hexagonal SnCr3Ti3GeSi [P-6] was studied in r²SCAN, where its volume of the conventional unit cell (9 atoms) equals 140.9 Å³. Within HSE, tetragonal Nb2HfO4 [I41/amd] (remark: doubtful: this method may have relaxed the cell to another structure than the given one) is found to have a cell volume (28 atoms) of 308.1 Å³. Within rMS-RPBEl, rhombohedral ZnGeO3 [R32] is found to have a cell volume V (hexagonal axes) of 303.6 Å³ and a number of atoms in the cell of 30. Within r²SCAN, monoclinic Co2ICl3 [C2] is found to have a unit cell volume of 355.6 Å³ and a number of formula units Z of 2. Within r²SCAN, perovskite ScNdO3 is found to have a conventional cell volume of 259.2 Å³ and a number of atoms in the cell of 20. monoclinic Hg2Cl5 [C2/c] was studied in r2SCAN+rVV10, where its unit-cell volume (Z = 4) equals 789.9 Å³. Within HSE, monoclinic Ca5Ge2N6 [C2/c] is found to have a unit cell volume of 783.1 Å³, a number of formula units Z of 4 and a volume per atom of 15.06 Å³. orthorhombic Zn3MgSeS2Te [Amm2] was studied in r²SCAN, where its unit-cell volume equals 373.2 Å³ and its number of formula units Z equals 2. monoclinic NbLuO4 [P2/c] was studied in PET-OMAD-S (machine-learned potential), where its cell volume V (Z = 2) equals 145.7 Å³. monoclinic Sn2NbS6 [C2/m] was studied in rVV10, where its volume of the unit cell (18 atoms) equals 411.9 Å³. Within r2SCAN+U, Li2FeCl4 [Imma] is found to have a volume of the unit cell of 560.8 Å³ and a number of atoms in the cell of 28. Within r²SCAN, cubic Rh2HgS4 [Fd-3m] is found to have a unit cell volume of 1065 Å³, a number of atoms in the cell of 56 and a volume per atom of 19.02 Å³.